GdDySe2I2 (Pmm2)
functional: r²SCAN+rVV10
abs(m_s) on Gd (SOC, no Dy-4f moments): 6.96 Bohr magnetons